First-principles data

HfRhPdGa in I-4m2 / r²SCAN / interband ε2 (0.5 eV): 61 / interband ε2 (0.75 eV): 33 / interband ε2 (1 eV): 22 / interband ε2 (1.25 eV): 21 / interband ε2 (1.5 eV): 25 / interband ε2 (2 eV): 22
CoPtNi2Si4 in Pmm2 / PBEsol / volume: 12.0 Å³/atom
ZrSc2Pt3Pd3In3 in Imm2, +1% biaxial strain in the (100) plane / PET-MAD-S 1.6 (machine-learned potential) / lowest optical phonon at the zone centre (negative if imaginary): -30.13 cm⁻¹
VNi3(101)/CuSbS2(001) interface / r²SCAN+rVV10 with HSE06 band edges (remark: this method failed a lab check: a barrier's change between two metals on one substrate) / electron barrier: 0.38 eV / hole barrier: 1.26 eV
WRh4 in I4/mmm / r²SCAN / lowest optical phonon at the zone centre (negative if imaginary): 93.26 cm⁻¹
SrNiAs in P-6m2 / r²SCAN / electrons per atom (filled shells, Ni 3d): 9.0 / band centre from the Fermi level (filled shells, Ni 3d): -1.40 eV / electrons per atom (filled shells, As 4s): 1.7 / band centre from the Fermi level (filled shells, As 4s): -10.92 eV / electrons per atom (filled shells, As 4p): 4.4 / band centre from the Fermi level (filled shells, As 4p): -2.96 eV
Pd2Pt3Sn2 in C2/m / r²SCAN / plasma frequency: 5.38 eV / rms Fermi velocity: 6.81 ×10⁵ m/s / resistivity times mean free path: 12.5 ×10⁻¹⁶ Ω m² / lowest plasma frequency: 4.59 eV / highest plasma frequency: 6.13 eV / resistivity times mean free path along best axis: 9.88 ×10⁻¹⁶ Ω m²
Pb2ZrTiO6 in Cm / HISS / lowest optical phonon at the zone centre (negative if imaginary): 36.55 cm⁻¹